Computed values

Within r²SCAN, Mg3WCu12 in P4/mmm is found to have a V/N of 13.0 Å3/atom. Within DD-RSH-CAM, V_N in Be2PN3 in Cmc21 (site 8b, x/a = 0.16, y/b = 0.17, z/c = 0.38) (remark: further charges may be stable) is found to have a charge-state transition level (+2/+3) referenced to the VBM of 1.13 eV, a charge-state transition level (+2/+3) under the CBM of 6.19 eV, a charge-state transition level (+1/+2) referenced to the VBM of 1.40 eV, a charge-state transition level (+1/+2) under the CBM of 5.92 eV, a charge-state transition level (-1/+1) referenced to the VBM of 5.26 eV and a charge-state transition level (-1/+1) under the CBM of 2.06 eV. Within r²SCAN, Ca2Cu3In in Fmmm is found to have a wavelength of the dip in R(λ) of 550 nm and a dip reflectivity R_dip of 62 %. Nitrogen interstitial migration in bulk 2H-WS2 (net charge 0, unpaired electrons: 1) was studied in r²SCAN (remark: this method missed its lab check), where its energy barrier for diffusion within the (0 0 1) plane equals 2.63 eV. Sb on Pb's site in K2Pb(OH)6 in R-3 (in equilibrium with the phases into which the crystal would decompose) was studied in r2SCAN with HSE06 band edges, where its formation energy in the +1 charge state with the Fermi level at the valence band maximum equals -2.73 eV and its formation energy in the -1 charge state with the Fermi level at the valence band maximum equals 3.65 eV. TiRhP in Pnma was studied in r²SCAN, where its occupation n_3d per Ti atom equals 3.0, its occupied Ti 3d band center relative to the Fermi level equals -2.31 eV, its occupation n_4d per Rh atom equals 8.2, its occupied Rh 4d band center relative to the Fermi level equals -3.51 eV, its occupation n_3p per P atom equals 3.7 and its occupied P 3p band center relative to the Fermi level equals -5.17 eV. Within r2SCAN+rVV10, RbSnF3 in Pmmn is found to have a nearest-neighbour Sn–F distance of 2.03 Å and a nearest-neighbour Rb–F distance of 2.76 Å. As_Te in K2Te3 in Pnma (4c site (0.38, 0.25, 0.19), most favorable growth conditions for this defect) was studied in r2SCAN+rVV10 with HSE06 band edges (remark: further charges may be stable), where its ΔHf (EF = E_VBM + Eg/2) equals 0.48 eV. Within r²SCAN, La2CuInSe5 in Pnma is found to have a shear modulus G of 30.6 GPa, a modulus of elasticity in tension of 79.9 GPa, a Poisson ratio of 0.31, a calculated density of 6.40 g/cm^3, a hydrostatic bulk modulus of 68.1 GPa and a universal elastic anisotropy (AU) of 0.14. Tb2PtAl6Si4 in R-3m was studied in r²SCAN, where its plasma frequency along the a axis equals 4.7 eV and its plasma frequency ωp along c equals 2.1 eV. AgMnPdO4 in Imma (T = 300 K) was studied in r2SCAN+U, where its median free path ℓ of the phonons that carry heat equals 13 nm, its median vg (heat carriers) equals 2.3 km/s and its median τph (heat carriers) equals 6.4 ps. Within r²SCAN, Pt8Cu2In in C2/m is found to have an occupation n_5d per Pt atom of 9.0, an occupied Pt 5d band center relative to the Fermi level of -3.26 eV, an occupation n_3d per Cu atom of 9.7, an occupied Cu 3d band center relative to the Fermi level of -2.29 eV, an occupation n_5s per In atom of 1.1 and an occupied In 5s band center relative to the Fermi level of -7.20 eV.